First-principles data

PBEsol run on Ga2SSe2 in Imm2, no. 44 finished: E_f = -0.6 eV/atom
LDA run on Al2C in P-3m1, no. 164, Cd-for-Al substitution (Cd_{Al}), substituted fraction x = 1/18 finished: density of states within about 0.4 eV of the Fermi energy = 0.184 states/eV per atom
PBEsol run on Cu2GaAlS3Se in P1, no. 1 finished: orientationally averaged effective hole mass (harmonic average) = 0.406 m₀, shear modulus (VRH average) = 35.23 GPa, E_VRH = 92.82 GPa, VRH Poisson's ratio = 0.318, aggregate compressional wave velocity V_P = 5.484 km s⁻¹
r²SCAN+rVV10 run on germanium monoselenide (GeSe) in R-3m, no. 166 finished: Ge-site V_zz = -6.10 ×10²¹ V/m², asymmetry parameter η of the Ge EFG tensor = 0.00, magnitude of C_Q(Ge) = 28.9 MHz, highest-frequency Ge NQR line = 4.81 MHz, Se-site V_zz = -8.92 ×10²¹ V/m², asymmetry parameter η of the Se EFG tensor = 0.00
r²SCAN with HSE06 band edges run on barytocalcite barium calcium carbonate, F-for-O substitution (F_{O}), 2e site (0.64, 0.25, 0.51) (remark: further charges may be stable) finished: ZPL position for hole capture by a center of charge -1 = 3.40 eV, Franck–Condon shift for hole capture at charge -1 = 1.91 eV, mean phonon energy of the q → q + 1 hole-capture transition with q = -1 = 93 meV, classical nonradiative hole-trapping barrier (defect charge -1 before capture) = 0.29 eV, photoluminescence peak energy for radiative recombination of a valence-band hole with the defect in charge state -1 = 1.49 eV, PL FWHM (300 K, hole capture, initial charge -1) = 1.02 eV
r²SCAN+rVV10 run on ordered Ga0.5Al0.5Te in P-6m2, no. 187, absolute temperature 600 K finished: lattice thermal conductivity κ_L in the a direction = 8.5 W/mK, lattice thermal conductivity along the b axis = 8.5 W/mK, κ_L along c = 0.50 W/mK
r²SCAN+rVV10 with HSE06 band edges run on Ag2InAlSe4 in I-4, no. 82, Mg-for-In substitution (Mg_{In}), Δμ at the growth limit of lowest defect ΔH_f finished: formation energy (E_F = E_g/2) = 0.34 eV
HSE06 run on ordered Mg0.5Cd0.5Se in P3m1, no. 156, Se monovacancy (V_{Se}), on the 1a site, fractional coordinates 0, 0, 0.63 finished: transition level (2+/0) above E_v = 1.25 eV, transition level (2+/0) below E_c = 1.12 eV